First-principles data

With r²SCAN+rVV10, we obtain for C18H16N2S2 (space group No. 2) a volume per atom of 9 Å³/atom.

Calculations on TlAgTe3 (space group No. 15) with r²SCAN+rVV10 yield a volume per atom of 32 Å³/atom.

Calculations on Ca4CoSe5 (space group No. 166) with DFT (r2SCAN) yield a volume per atom of 24 Å³/atom.

With r²SCAN+rVV10, we obtain for Bi4SnS7 (space group No. 8) a volume per atom of 25 Å³/atom.